Calculated properties

NiSO4 [Pmn21], at 300 K by r2SCAN+U => percentage ratio of third-order to harmonic forces under classical thermal sampling 13, percentage share of four-phonon interactions in the scattering of heat-conducting phonons 6, percentage contribution of tunneling to thermal conductivity 3
NiIrTeO6 [P-31c], at 600 K by r2SCAN+U => percentage ratio of third-order to harmonic forces under classical thermal sampling 18, percentage share of four-phonon interactions in the scattering of heat-conducting phonons 6, percentage contribution of tunneling to thermal conductivity 8
La3BeAlS7 [P63, no. 173], at 300 K by r2SCAN => percentage ratio of third-order to harmonic forces under classical thermal sampling 18, percentage share of four-phonon interactions in the scattering of heat-conducting phonons 5, percentage contribution of tunneling to thermal conductivity 13
Ba2CuTeO6 [I4/mmm, no. 139], at 600 K by r2SCAN => percentage ratio of third-order to harmonic forces under classical thermal sampling 25, percentage share of four-phonon interactions in the scattering of heat-conducting phonons 24, percentage contribution of tunneling to thermal conductivity 21